Calculated properties

Calculations on Sn4SeBr6 (Cm) with r2SCAN+rVV10 yield a mean Bader charge (Sn) of 1.14 e, a mean Bader charge (Se) of -0.88 e and a mean Bader charge (Br) of -0.61 e.
Calculations on Ag2UO8Se2 (P2_1/c) with r2SCAN meta-GGA yield a mean Bader charge (Ag) of 0.72 e, a mean Bader charge (U) of 3.08 e, a mean Bader charge (Se) of 2.06 e and a mean Bader charge (O) of -1.08 e.
With r2SCAN+rVV10, we obtain for Bi4PbTe7 (P-3m1) a mean Bader charge (Pb) of 0.74 e, a mean Bader charge (Bi) of 0.78 e and a mean Bader charge (Te) of -0.55 e.
With r2SCAN meta-GGA, we obtain for In6ScCa5 (Immm) a mean Bader charge (Ca) of 1.30 e, a mean Bader charge (Sc) of 1.37 e and a mean Bader charge (In) of -1.31 e.
With r2SCAN meta-GGA, we obtain for Y4AsS3 (I4/mmm) a mean Bader charge (Y) of 1.76 e, a mean Bader charge (As) of -2.02 e and a mean Bader charge (S) of -1.67 e.
With r2SCAN meta-GGA, we obtain for PbPdSiP4O14 (P2_1/m) a mean Bader charge (Pb) of 1.57 e, a mean Bader charge (Pd) of 1.02 e, a mean Bader charge (Si) of 3.39 e, a mean Bader charge (P) of 3.89 e and a mean Bader charge (O) of -1.54 e.
With r2SCAN+U, we obtain for calcium chromite (Cmcm) a mean Bader charge (Ca) of 1.56 e, a mean Bader charge (Cr) of 1.84 e and a mean Bader charge (O) of -1.31 e.
With r2SCAN meta-GGA, we obtain for ZnAgSc (P6_3/mmc) a mean Bader charge (Sc) of 1.53 e, a mean Bader charge (Ag) of -1.11 e and a mean Bader charge (Zn) of -0.42 e.
Calculations on InBr (Cmcm) with r2SCAN+rVV10 yield a mean Bader charge (In) of 0.69 e and a mean Bader charge (Br) of -0.69 e.
Calculations on Al3AuRh2 (P4/mmm) with r2SCAN meta-GGA yield a mean Bader charge (Rh) of -2.21 e, a mean Bader charge (Au) of -1.58 e and a mean Bader charge (Al) of 2.00 e.
With r2SCAN meta-GGA, we obtain for CeLi2As2 (P-3m1) a mean Bader charge (Li) of 0.87 e, a mean Bader charge (Ce) of 1.66 e and a mean Bader charge (As) of -1.70 e.
With r2SCAN meta-GGA, we obtain for U2Rh3Si5 (Ibam) a mean Bader charge (U) of 1.59 e, a mean Bader charge (Rh) of -1.22 e and a mean Bader charge (Si) of 0.10 e.
Calculations on manganous sulfate (Cmcm) with r2SCAN+U yield a mean Bader charge (Mn) of 1.65 e, a mean Bader charge (S) of 4.10 e and a mean Bader charge (O) of -1.44 e.
Calculations on LiRuF6 (R-3) with r2SCAN meta-GGA yield a mean Bader charge (Li) of 0.93 e, a mean Bader charge (Ru) of 2.57 e and a mean Bader charge (F) of -0.58 e.
Calculations on CdTlLiSe3 (Cm) with r2SCAN+rVV10 yield a mean Bader charge (Li) of 0.88 e, a mean Bader charge (Tl) of 0.77 e, a mean Bader charge (Cd) of 0.80 e and a mean Bader charge (Se) of -0.81 e.
With r2SCAN meta-GGA, we obtain for Ag2Pd6P (Fm-3m) a mean Bader charge (Pd) of -0.13 e, a mean Bader charge (Ag) of 0.17 e and a mean Bader charge (P) of 0.45 e.